Calculated properties

[PBEsol+DMFT at 600 K with a fixed double counting, paramagnetic] KFeCoAs2 [I-4m2, #119], double counting: fixed, kelvin: 600: charge gap of the paramagnetic DMFT solution = 0.0 eV, m*/m_band (DMFT) = 1.6, DMFT Sommerfeld coefficient per mole of formula units = 10.1 mJ/(mol K²), largest dynamically screened local magnetic moment along a single axis in the paramagnetic phase (DMFT) = 0.7 μ_B, largest equal-time local moment along one axis in DMFT = 1.97 μ_B
[PBEsol+DMFT at 600 K with a fixed double counting, paramagnetic] AcNi4Pb [Cmmm], double counting: fixed, kelvin: 600: charge gap of the paramagnetic DMFT solution = 0.0 eV, m*/m_band (DMFT) = 1.4, DMFT Sommerfeld coefficient per mole of formula units = 15.8 mJ/(mol K²), largest dynamically screened local magnetic moment along a single axis in the paramagnetic phase (DMFT) = 0.1 μ_B, largest equal-time local moment along one axis in DMFT = 1.01 μ_B
[PBEsol+DMFT at 600 K with a fixed double counting, paramagnetic] SrNi2Ge [P6_3/mmc, #194]: charge gap of the paramagnetic DMFT solution = 0.0 eV, m*/m_band (DMFT) = 1.2, DMFT Sommerfeld coefficient per mole of formula units = 6.6 mJ/(mol K²), largest equal-time local moment along one axis in DMFT = 0.94 μ_B, largest dynamically screened local magnetic moment along a single axis in the paramagnetic phase (DMFT) = 0.1 μ_B
[PBEsol+DMFT at 600 K, paramagnetic] Li4MgNi3O8 [R-3m, #166], double counting: following, kelvin: 600: charge gap of the paramagnetic DMFT solution = 0.0 eV, m*/m_band (DMFT) = 2.4, DMFT Sommerfeld coefficient per mole of formula units = 50.6 mJ/(mol K²), largest dynamically screened local magnetic moment along a single axis in the paramagnetic phase (DMFT) = 0.7 μ_B, largest equal-time local moment along one axis in DMFT = 1.30 μ_B
[PBEsol+DMFT at 600 K with a fixed double counting, paramagnetic] ZrMn6Ga2Ge4 [P6/mmm, #191], double counting: fixed, kelvin: 600: charge gap of the paramagnetic DMFT solution = 0.0 eV, largest dynamically screened local magnetic moment along a single axis in the paramagnetic phase (DMFT) = 1.9 μ_B, largest equal-time local moment along one axis in DMFT = 2.65 μ_B
[PBEsol+DMFT at 600 K with a fixed double counting, paramagnetic] NeV2S4 [C2/m, #12], double counting: fixed, kelvin: 600: charge gap of the paramagnetic DMFT solution = 0.0 eV, m*/m_band (DMFT) = 1.5, DMFT Sommerfeld coefficient per mole of formula units = 23.5 mJ/(mol K²), largest dynamically screened local magnetic moment along a single axis in the paramagnetic phase (DMFT) = 0.5 μ_B, largest equal-time local moment along one axis in DMFT = 1.85 μ_B
[PBEsol+DMFT at 600 K, paramagnetic] SrCoN [Cmcm, #63], double counting: following, kelvin: 600: charge gap of the paramagnetic DMFT solution = 0.0 eV, largest dynamically screened local magnetic moment along a single axis in the paramagnetic phase (DMFT) = 1.3 μ_B, largest equal-time local moment along one axis in DMFT = 1.78 μ_B
[PBEsol+DMFT at 600 K with a fixed double counting, paramagnetic] Sr2CoH6 [Fm-3m, #225], double counting: fixed, kelvin: 600: charge gap of the paramagnetic DMFT solution = 0.0 eV, m*/m_band (DMFT) = 1.3, DMFT Sommerfeld coefficient per mole of formula units = 4.8 mJ/(mol K²), largest dynamically screened local magnetic moment along a single axis in the paramagnetic phase (DMFT) = 0.2 μ_B, largest equal-time local moment along one axis in DMFT = 1.25 μ_B
[PBEsol+DMFT at 600 K with a fixed double counting, paramagnetic] CaLaNi8C2 [P6/mmm, #191]: charge gap of the paramagnetic DMFT solution = 0.0 eV, m*/m_band (DMFT) = 1.4, DMFT Sommerfeld coefficient per mole of formula units = 25.1 mJ/(mol K²), largest equal-time local moment along one axis in DMFT = 1.03 μ_B, largest dynamically screened local magnetic moment along a single axis in the paramagnetic phase (DMFT) = 0.2 μ_B
[PBEsol+DMFT at 600 K with a fixed double counting, paramagnetic] ThMn2AlGe [I4mm], double counting: fixed, kelvin: 600: charge gap of the paramagnetic DMFT solution = 0.0 eV, largest dynamically screened local magnetic moment along a single axis in the paramagnetic phase (DMFT) = 3.2 μ_B, largest equal-time local moment along one axis in DMFT = 3.44 μ_B
[PBEsol+DMFT at 600 K, paramagnetic] LiTiO2 [Fd-3m, #227], double counting: following, kelvin: 600: charge gap of the paramagnetic DMFT solution = 0.0 eV, m*/m_band (DMFT) = 1.6, DMFT Sommerfeld coefficient per mole of formula units = 8.3 mJ/(mol K²), largest dynamically screened local magnetic moment along a single axis in the paramagnetic phase (DMFT) = 0.3 μ_B, largest equal-time local moment along one axis in DMFT = 1.36 μ_B
[PBEsol+DMFT at 600 K with a fixed double counting, paramagnetic] HfCo2Ni3 [R3m, #160], double counting: fixed, kelvin: 600: charge gap of the paramagnetic DMFT solution = 0.0 eV, largest dynamically screened local magnetic moment along a single axis in the paramagnetic phase (DMFT) = 1.5 μ_B, largest equal-time local moment along one axis in DMFT = 1.81 μ_B
[PBEsol+DMFT at 600 K, paramagnetic] Ca2VO4 [I4/mmm, #139], double counting: following, kelvin: 600: charge gap of the paramagnetic DMFT solution = 0.0 eV, m*/m_band (DMFT) = 2.0, DMFT Sommerfeld coefficient per mole of formula units = 28.2 mJ/(mol K²), largest dynamically screened local magnetic moment along a single axis in the paramagnetic phase (DMFT) = 0.6 μ_B, largest equal-time local moment along one axis in DMFT = 1.57 μ_B
[PBEsol+DMFT at 600 K with a fixed double counting, paramagnetic] RaTi2As2O [P4/mmm, #123]: charge gap of the paramagnetic DMFT solution = 0.0 eV, m*/m_band (DMFT) = 1.4, DMFT Sommerfeld coefficient per mole of formula units = 10.4 mJ/(mol K²), largest equal-time local moment along one axis in DMFT = 1.51 μ_B, largest dynamically screened local magnetic moment along a single axis in the paramagnetic phase (DMFT) = 0.3 μ_B
[PBEsol+DMFT at 600 K with a fixed double counting, paramagnetic] Co3Ni2Cu [P-3m1, #164], double counting: fixed, kelvin: 600: charge gap of the paramagnetic DMFT solution = 0.0 eV, m*/m_band (DMFT) = 2.0, DMFT Sommerfeld coefficient per mole of formula units = 60.7 mJ/(mol K²), largest dynamically screened local magnetic moment along a single axis in the paramagnetic phase (DMFT) = 0.7 μ_B, largest equal-time local moment along one axis in DMFT = 1.61 μ_B
[PBEsol+DMFT at 600 K with a fixed double counting, paramagnetic] low-temperature phase MnBi [P63/mmc], double counting: fixed, kelvin: 600: charge gap of the paramagnetic DMFT solution = 0.0 eV, largest dynamically screened local magnetic moment along a single axis in the paramagnetic phase (DMFT) = 3.6 μ_B, largest equal-time local moment along one axis in DMFT = 3.75 μ_B [observed: MnBi (low-temperature phase, NiAs type, P63/mmc): band gap = 0 eV (metallic, no gap)]